We ran hybrid DFT (HSE06) on the vacancy-In pair (V_O–In_Sn) in rutile tin dioxide and found that its pairing energy ((In_Sn–V_O)^{+1} formed from In_Sn^{-1} + V_O^{+2}, energy released on pairing) is 1.23 eV.
We ran hybrid DFT (HSE06) on the F-B pair (F_O–B_Si) in α-quartz silica and found that its pairing energy (p-type limit, EF = Ev, energy released on pairing) is 1.06 eV and its pairing energy (EF = Ev + Eg/2, energy released on pairing) is 3.21 eV.
We ran hybrid DFT (HSE06) on the vacancy-W pair (V_Hf–W_Hf) in ordered Hf0.5Zr0.5O2 (No. 7) (ordered arrangement of the alloy atoms) (remark: the host may rearrange around W_Hf–v_Hf(+1); W_Hf–v_Hf can rearrange into a lower defect; the host may rearrange around v_Hf(-1); v_Hf can rearrange into a lower defect; a level of W_Hf–v_Hf may be missing) and found that its pairing energy ((W_Hf–V_Hf)^{+1} formed from W_Hf^{+2} + V_Hf^{-1}, energy released on pairing) is 0.87 eV.
When the Mg-Lu pair (Mg_Hf–Lu_Hf) in monoclinic hafnia is calculated with PBE0 (remark: the host may rearrange around Lu_Hf–Mg_Hf(0); the host may rearrange around Mg_Hf(+1)), the pairing energy ((Lu_Hf–Mg_Hf)^{0} formed from Lu_Hf^{-1} + Mg_Hf^{+1}, energy released on pairing) is 0.71 eV.
When Be on B's site next to a vacancy of B in BN (F-43m) is calculated with DFT (r2SCAN) (remark: Be_B–v_B(-4) may not be converged; Be_B–v_B can rearrange into a lower defect; v_B(-3) may not be converged), the pairing energy ((Be_B–V_B)^{-4} formed from Be_B^{-1} + V_B^{-3}, energy released on pairing) is -2.28 eV.
We ran hybrid DFT (HSE06) on the Sr-N pair (Sr_La–N_O) in rhombohedral LAO (No. 167) (remark: N_O–Sr_La(+5) may not be converged) and found that its pairing energy ((N_O–Sr_La)^{+5} formed from N_O^{+4} + Sr_La^{+1}, energy released on pairing) is 1.26 eV.
We ran DFT (r2SCAN) on the vacancy-In pair (V_Sn–In_Sn) in α-tin monoxide and found that its pairing energy ((In_Sn–V_Sn)^{-3} formed from In_Sn^{-1} + V_Sn^{-2}, energy released on pairing) is -0.29 eV.
When La on Ca's site next to O on F's site in CaF2 (Fm-3m) is calculated with DFT (r2SCAN) (remark: the host may rearrange around La_Ca–O_F(+2); the host may rearrange around O_F(+1)), the pairing energy ((La_Ca–O_F)^{+2} formed from La_Ca^{+1} + O_F^{+1}, energy released on pairing) is -0.43 eV.
We ran PBE0 on the O-O pair (O_N–O_N) in beta-silicon nitride (No. 176) (remark: the host may rearrange around O_N–O_N(-2); the host may rearrange around O_N(-1)) and found that its pairing energy ((O_N–O_N)^{-2} formed from O_N^{-1} + O_N^{-1}, energy released on pairing) is 0.60 eV.
We ran hybrid DFT (HSE06) on the vacancy-N pair (V_Zn–N_O) in IGZO (No. 10) (ordered arrangement of the alloy atoms) (remark: the host may rearrange around N_O–v_Zn(+5); N_O–v_Zn(+5) may not be converged; N_O–v_Zn can rearrange into a lower defect; N_O(+5) may not be converged; the host may rearrange around v_Zn(+1); a lower state of v_Zn(+1) may be missing) and found that its pairing energy (p-type limit, EF = Ev, energy released on pairing) is 3.34 eV.
We ran hybrid DFT (HSE06) on Al on Si's site next to B on C's site in 3C-SiC (F-43m) and found that its pairing energy (EF = Ev + Eg/2, energy released on pairing) is -0.12 eV and its pairing energy (n-type limit, EF = Ec, energy released on pairing) is -1.03 eV.
We ran hybrid DFT (HSE06) on Si on Al's site next to Y on Al's site in wurtzite AlN (P63mc) and found that its pairing energy ((Si_Al–Y_Al)^{+1} formed from Si_Al^{+1} + Y_Al^{0}, energy released on pairing) is 0.13 eV, its pairing energy ((Si_Al–Y_Al)^{0} formed from Si_Al^{+1} + Y_Al^{0} + e⁻, energy released on pairing) is 0.49 eV and its pairing energy ((Si_Al–Y_Al)^{-1} formed from Si_Al^{-1} + Y_Al^{0}, energy released on pairing) is 0.59 eV.